Simulation summary

[r2SCAN+rVV10] Pm-3m ScPd3 (111) grown on C2/c Nb2O5 (100) (remark: this method failed a lab check: work of separation): interface separation energy = 1.56 J m⁻²
[r2SCAN] Mg2NbNi3Sb3 [Cc]: effective mass m_n* for electrons 5° away from [101] = 0.94 m_0, m_e* along b = 0.96 m_0, effective mass m_n* for electrons 5° away from [10−1] = 1.4 m_0